When olivine-type Cd2GeO4 (Pnma) is calculated with r2SCAN+rVV10, the total spin moment is 0.00 μB per formula unit.
When Li2HfPt3Be12 (Imm2, No. 44) is calculated with GGA-PBEsol, the total spin moment is 0.00 μB per formula unit.
When CsLiCu2Se3 (P42/mmc, No. 131) is calculated with r²SCAN, the total spin moment is 0.00 μB per formula unit.
We ran r²SCAN on Tb5Zn4In (P4/mmm, No. 123) (remark: 4f moments left out; the magnetic order is undecided) and found that its total spin moment is 0.04 μB per formula unit.
When YTi2Fe9 (R-3m) is calculated with r²SCAN, the total spin moment is 17.60 μB per formula unit.
When Co2GaO4 (I41/amd, No. 141) is calculated with PBE+U, the total spin moment is 0.00 μB per formula unit.
When DyMg5CuAg3 (R3m, No. 160) is calculated with r²SCAN (remark: 4f moments left out), the total spin moment is 0.00 μB per formula unit.
We ran r²SCAN on BaGeO2(SO4) (P-1, No. 2) and found that its total spin moment is 0.00 μB per formula unit.
We ran r²SCAN on Ca2MnOsO6 (I4/m, No. 87) (remark: another spin order may be lower) and found that its total spin moment is 2.12 μB per formula unit.
We ran r²SCAN on Ag3Mn3TiS8 (R-3m, No. 166) and found that its total spin moment is 12.0 μB per formula unit.
When RbNaReBr6 (P-31c, No. 163) is calculated with r2SCAN+rVV10, the total spin moment is 0.00 μB per formula unit.
We ran r2SCAN+rVV10 on SnO (Pmn21) and found that its total spin moment is 0.00 μB per formula unit.
When SrCd2Sb2 (P-3m1, No. 164) is calculated with r2SCAN+rVV10, the total spin moment is 0.00 μB per formula unit.
When LiAg3F6 (R-3, No. 148) is calculated with r²SCAN (remark: the magnetic order is undecided), the total spin moment is 2.0 μB per formula unit.
We ran r²SCAN on FeNiSb2 (Pnnm, No. 58) and found that its total spin moment is 0.00 μB per formula unit.
We ran HSE on molybdenum(V) oxide (I-4, No. 82) and found that its total spin moment is 0.40 μB per formula unit.
When NaSr2Y2Ge2O8(AsO4) (I41/acd, No. 142) is calculated with HSE, the total spin moment is 0.00 μB per formula unit.
We ran GGA-PBEsol on Fe7Ga (Fm-3m, No. 225) (remark: doubtful: the cell isn't fully relaxed) and found that its total spin moment is 12.70 μB per formula unit.
When Fe4NiGa5 (P4/mmm, No. 123) is calculated with v2-sregTM (remark: another spin order may be lower), the total spin moment is 2.17 μB per formula unit.
When Sb2F7 (P21/m) is calculated with r²SCAN, the total spin moment is 0.00 μB per formula unit.
We ran r²SCAN on calcium perchlorate (I-4m2, No. 119) and found that its total spin moment is 0.00 μB per formula unit.
When B2 YIr is calculated with HSEsol (remark: in its own antiferromagnetic order), the total spin moment is 0.00 μB per formula unit.
When Cr7(PO4)6 (P-1, No. 2) is calculated with r2SCAN+U, the total spin moment is 0.00 μB per formula unit.
When Fe4AlGaB4 (C2/m, No. 12) is calculated with r²SCAN (remark: another spin order may be lower), the total spin moment is 5.99 μB per formula unit.
We ran r2SCAN+U on LiFe4CrO8 (C2/m) and found that its total spin moment is 3.00 μB per formula unit.
We ran r²SCAN on rhombohedral C3S and found that its total spin moment is 0.00 μB per formula unit.
When NiB4 (R-3m, No. 166) is calculated with r²SCAN, the total spin moment is 0.00 μB per formula unit.
When FeAl12Mo11O36 (Cm, No. 8) is calculated with r2SCAN+U (remark: the magnetic order is undecided), the total spin moment is 0.00 μB per formula unit.
We ran r2SCAN+rVV10 on SrSn2Sb2 (P-3m1) and found that its total spin moment is 0.00 μB per formula unit.
We ran r2SCAN+U+rVV10 on orthorhombic perovskite sodium trifluoromanganate and found that its total spin moment is 0.00 μB per formula unit.
When praseodymium stannate (Fd-3m, No. 227) is calculated with r²SCAN (remark: 4f moments left out), the total spin moment is 0.00 μB per formula unit.
When LuPdCuIn (P4/nmm, No. 129) is calculated with r²SCAN, the total spin moment is 0.00 μB per formula unit.